Simulation summary

PET-OMat, harmonic, at constant volume, on a structure that the potential relaxed and DFT didn't predicts that tetragonal HfMn3N5Sr [P4/nmm, no. 129] has a harmonic heat capacity at 298 K by a learned potential of 201 J/(mol K).
PET-MAD, harmonic, at constant volume, on a structure that the potential relaxed and DFT didn't gives monoclinic La2MgPtSe5 [P21, no. 4] a harmonic heat capacity at 298 K by a learned potential of 216.0 J/(mol K).